Calculations on Na5SiP3 in P21/c with DFT (r2SCAN) yield a formation energy of -0.55 eV/atom.